Task: estimate the a dielectric-dependent hybrid+SOC result for SrTiO3/KTaO3 on KTaO3(001) (remark: this method failed a lab check: barrier for electrons).
Answer: electron barrier from the first layer into the second 0.002 eV

Task: estimate the HSE06+SOC result for the Hg<sub>0.125</sub>Zn<sub>0.75</sub>Mg<sub>0.125</sub>S/MgS<sub>0.25</sub>Se<sub>0.75</sub> heterojunction, strained to GaAs (001).
Answer: electron barrier from the first layer into the second 0.632 eV, theoretical first layer's gap 2.611 eV and theoretical second layer's gap 3.572 eV

Task: estimate the a dielectric-dependent hybrid+SOC result for CaHfO3/K0.5Ag0.5TaO3 on CaHfO3(001) (remark: this method failed a lab check: barrier for electrons).
Answer: electron barrier from the first layer into the second -2.565 eV

Task: estimate the HSE06+SOC result for the Ge/AlAs<sub>0.5</sub>P<sub>0.5</sub> heterojunction, strained to GaAs (110) (remark: this method failed a lab check: barrier for electrons).
Answer: electron barrier from the first layer into the second -0.141 eV